First-principles data

[r2SCAN meta-GGA] double perovskite La2MnTiO6: G = 71 GPa, Young's modulus = 186 GPa
[r2SCAN meta-GGA] NiPt3Si4 (Pm): G = 82 GPa, Young's modulus = 215 GPa
[r2SCAN+rVV10] AgCuCdSiSe4 (I-4): G = 19 GPa, Young's modulus = 51 GPa
[r2SCAN meta-GGA] W7ReC8 (P-6m2): G = 314 GPa, Young's modulus = 751 GPa
[r2SCAN meta-GGA] Pd4Au5Ga (C2/m): G = 39.5 GPa, Young's modulus = 109 GPa, Poisson ratio (ν) = 0.39, mass density = 15.2 g/cc, inverse volume compressibility = 160 GPa, universal anisotropic index = 1.5
[r2SCAN meta-GGA] PdAsTe (P213): G = 39.2 GPa, Young's modulus = 104 GPa, Poisson ratio (ν) = 0.32, mass density = 7.94 g/cc, inverse volume compressibility = 95.6 GPa, universal anisotropic index = 0.21
[r2SCAN meta-GGA] LiSrPO4 (P61): G = 42.7 GPa, Young's modulus = 108 GPa, Poisson ratio (ν) = 0.26, mass density = 3.55 g/cc, inverse volume compressibility = 74.6 GPa, universal anisotropic index = 0.15
[r2SCAN meta-GGA] Ti2O3 (C2/m): G = 97 GPa, Young's modulus = 248 GPa [experimental value: Ti2O3 (R-3c): shear modulus = 94.5 GPa]
[DFT (PBEsol)] Y3Ru (Pnma): G = 29 GPa, Young's modulus = 76 GPa
[r2SCAN meta-GGA] HfTa3N6 (P21/m): G = 150 GPa, Young's modulus = 386 GPa
[r2SCAN meta-GGA] YbAuZn (Pnma): G = 20.5 GPa, Young's modulus = 56.4 GPa, Poisson ratio (ν) = 0.38, mass density = 11.8 g/cc, inverse volume compressibility = 75.6 GPa, universal anisotropic index = 0.87
[r2SCAN+rVV10] Ba2Au2Bi (Immm): G = 18.1 GPa, Young's modulus = 48.0 GPa, Poisson ratio (ν) = 0.32, mass density = 9.46 g/cc, inverse volume compressibility = 44.7 GPa, universal anisotropic index = 0.41